First-principles data

Crystal  Space group  Functional  Remark  Result
NaPt2Se3  R-3m, No. 166  Hartree-Fock  doubtful: it relaxed to a cell whose proportions differ from the given one's by over 8%  lowest optical-branch frequency at the BZ center (negative for an imaginary mode) 21.51 cm⁻¹
Fe2Rh3Zn  P4/mmm, No. 123  r2SCAN  -  site-projected magnetic moment of Fe 3.46 μB